DFT results

Calculations on BiF3 in Pnma with DFT (PBEsol) yield a conventional cell volume of 213.0 Å³ and a number of atoms in the cell of 16.
With PET-OMat-S (machine-learned potential), we obtain for Nb2PtAg3 in Pmm2 a volume of the conventional unit cell (Z = 1) of 102.6 Å³.